1. CsRbLi2Se2 [P4mm], on the lattice of CsRbLi2S2: DFT (r2SCAN) nearest-neighbor distance averaged over all atoms 2.856 Å, Se-site bond length averaged over the 4 nearest neighbours 2.582 Å
2. tetragonal zirconium palladium antimonide (Zr2PdSb3) [P-4m2, No. 115]: OFR2 formation energy per atom -0.65 eV per atom
3. GeAs4Se8 [F-43m], neutral Ge vacancy, Ge-rich: r2SCAN+rVV10 ΔM_net 0.0 μ_B
4. rhombohedral CoPt2Ni2 intermetallic [R3m, No. 160], (11-20) face, 6.6 Å thick layer: DFT (PBEsol) nearest-neighbor distance averaged over all atoms 2.414 Å, height difference between the highest and lowest nuclei in the film 5.349 Å, shortest interatomic distance d_min 2.301 Å
5. orthorhombic NiPt6Zn5 intermetallic [Immm, No. 71]: DFT (r2SCAN) stiffness coefficient c44 92.2 GPa, stiffness coefficient c55 110 GPa, stiffness coefficient c66 89.9 GPa
6. tetragonal SrPd2Bi2 intermetallic [P4/nmm, No. 129]: r2SCAN+rVV10 spectral width of the hyperbolic regime 0.00 eV, mean imaginary dielectric constant ε₂ due to interband transitions at wavelengths of 800 to 2500 nm 35
7. monoclinic CaSr3B8O16 [P2, No. 3]: DFT (r2SCAN) magnetization M 0.00 μB per atom
8. M'-type TaYO4, Y-on-Ta antisite defect, optimal growth conditions for forming the defect: r2SCAN with HSE06 band edges (remark: further charges may be stable) formation energy (charge 0, Fermi level at VBM) 3.84 eV, formation energy (charge -1, Fermi level at VBM) 4.50 eV, formation energy (charge -2, Fermi level at VBM) 6.18 eV